DFT results

r2SCAN gives Ta₃Mo₄Cr in P4/mmm a density of states at the Fermi level of 0.48 per eV per atom.
r2SCAN predicts that amorphous Al₃₀.₈Si₇.₇O₆₁.₅ (remark: a learned potential made the glass) has a static k value of 7.47.
HSEsol+SOC predicts that a (1 1 0)-oriented surface of RhPt₂Ni₂Al₅ in P4/mmm (6.2 Å thick layer) has a theoretical energy band gap of 0.00 eV.
r2SCAN+rVV10 predicts that C₈H₇FO₃ in C2 has a CBM effective mass of 1.20 m0.
r2SCAN+U shifted to the HSE06 gap predicts that BaCa₂VF₈ in P2/m has a refractive index at 589 nm for light polarized at 39° to a of 1.52, a refractive index at 589 nm at 43° to the c axis of 1.52 and a refractive index n along [010] at λ = 589 nm of 1.53.
r2SCAN shifted to the HSE06 gap gives LaCoS3 in Pnma a theoretical onset energy in excess of the band gap Eg of 0.38 eV, a direct-transition absorption onset at α = 10 × 10⁴ cm⁻¹ of 1.49 eV, a direct-transition absorption coefficient α(589 nm) of 35 per μm and an ideal solar cell efficiency for a 0.5 μm thick absorber with direct absorption only of 20.9 %.
HSE06 gives Li2TlInTe4 in I-4 a theoretical energy band gap of 1.66 eV.
r2SCAN gives EuCr₂As₂ in I4/mmm a product of resistivity and electron mean free path along the least favourable axis of 38.4 ×10⁻¹⁶ Ω m².